{"compound": "rock-salt ScSe", "method": "DFT (r2SCAN)", "ω_log (r2SCAN) [meV]": 8.0, "r2SCAN London penetration depth λL in the clean limit [nm]": 51, "r2SCAN superconducting coherence length in the clean limit [nm]": 31, "relative width of the superconducting gap distribution on the Fermi surface (r2SCAN functional) [%]": 62}